Simulation summary

At the DFT (r2SCAN) level, TaNb$_2$Ga (P4/mmm) shows a resistivity–mean free path product in the basal plane of 19.68 10⁻¹⁶ Ω m² and a ρ$_0$ × λ (∥ c) of 14.44 10⁻¹⁶ Ω m².
At the AM05 level, VPdS$_2$ (R$\bar{3}$m) shows a resistivity–mean free path product in the basal plane of 17.22 10⁻¹⁶ Ω m² and a ρ$_0$ × λ (∥ c) of 91.77 10⁻¹⁶ Ω m².
At the DFT (r2SCAN) level, IrB (P4/nmm) shows a resistivity–mean free path product in the basal plane of 9.169 10⁻¹⁶ Ω m² and a ρ$_0$ × λ (∥ c) of 25.41 10⁻¹⁶ Ω m².
At the MS-B86bl level, Ta (Im-3m) (-1.5% biaxial strain in the (111) plane) shows a resistivity–mean free path product in the basal plane of 4.112 10⁻¹⁶ Ω m², a ρ$_0$ × λ (∥ c) of 3.995 10⁻¹⁶ Ω m², an elastic strain energy of 6.974 meV/atom and a mean biaxial stress (tension positive) of -4.430 GPa.
At the DFT (PBEsol) level, HfGaAs (P4/nmm) shows a resistivity–mean free path product in the basal plane of 9.586 10⁻¹⁶ Ω m², a ρ$_0$ × λ (∥ c) of 10.49 10⁻¹⁶ Ω m², a Voigt-Reuss-Hill Poisson ratio ν$_{VRH}$ of 0.319, a longitudinal wave velocity of the polycrystalline aggregate of 4.247 km/s, a v$_t$ (polycrystal) of 2.191 km/s and a θ$_D$^el of 277.5 K.
At the DFT (r2SCAN) level, Si$_3$C (R3m) (external pressure of 10 GPa) (remark: doubtful: the k-mesh, or the interpolation on it, may be too coarse) shows a resistivity–mean free path product in the basal plane of 13.38 10⁻¹⁶ Ω m² and a ρ$_0$ × λ (∥ c) of 17.20 10⁻¹⁶ Ω m².
At the DFT (PBEsol) level, YNiSi$_2$ (R$\bar{3}$m) shows a resistivity–mean free path product in the basal plane of 13.96 10⁻¹⁶ Ω m² and a ρ$_0$ × λ (∥ c) of 16.30 10⁻¹⁶ Ω m².
According to DFT (PBEsol), MgZr (P4/nmm) has a resistivity–mean free path product in the basal plane of 12.39 10⁻¹⁶ Ω m² and a ρ$_0$ × λ (∥ c) of 21.45 10⁻¹⁶ Ω m².